compound	symmetry	functional	computed VBM–CBM gap [eV]
Sr2SiO4	I4/mmm	RS-DDH+SOC	6.81